gallium tantalum niobium oxide (Ga$_4$TaNb$_3$O$_{16}$) (space group C2), -3.6% uniaxial strain along [001], other dimensions held by r2SCAN -> conduction-band effective mass 1.31 mₑ
SrGaAlTe4 (space group P4/nbm) by PBEsol+D3 -> conduction-band effective mass 0.16 mₑ
Cs$_2$Tb$_6$N$_2$Te$_7$ (space group C2/m) by r2SCAN+rVV10 -> conduction-band effective mass 0.45 mₑ
C$_{16}$H$_{10}$BrNO$_2$ (space group P-1) by r2SCAN+rVV10 -> conduction-band effective mass 5.50 mₑ
La3AcO4Cl4 (space group Pmm2) by r2SCAN -> conduction-band effective mass 0.79 mₑ
Na$_2$SrP$_2$S$_6$·8H$_2$O (space group C2/c) by r2SCAN+rVV10 -> conduction-band effective mass 1.20 mₑ
AuSbO$_4$ (space group C2/c) by rVV10 -> conduction-band effective mass 0.81 mₑ
thallium copper hafnium sulfide (TlCuHfS$_3$) (space group Cmcm) by r2SCAN -> conduction-band effective mass 0.73 mₑ
CsNa4Br5 (space group C2/m) by r2SCAN+rVV10 -> conduction-band effective mass 0.37 mₑ
C8H24AsGaSi2 (space group P-1) by r2SCAN+rVV10 -> conduction-band effective mass 0.53 mₑ
KBiSe2 (space group R-3m) by r2SCAN+rVV10 -> conduction-band effective mass 0.22 mₑ
calcium aluminum titanium oxide (CaAl$_2$TiO$_6$) (space group R3) by AM05 (remark: doubtful) -> conduction-band effective mass 3.15 mₑ
double perovskite Ca$_3$WO$_6$ by r2SCAN -> conduction-band effective mass 1.40 mₑ
Mg6HgSe3Te4 (space group R3m) by LDA -> conduction-band effective mass 0.11 mₑ
Sr$_2$AuO$_2$I (space group R-3m) by PBEsol -> conduction-band effective mass 0.59 mₑ
sodium gallium indium chloride (NaGaIn$_2$Cl$_6$) (space group R-3) by rev-vdW-DF2 -> conduction-band effective mass 0.73 mₑ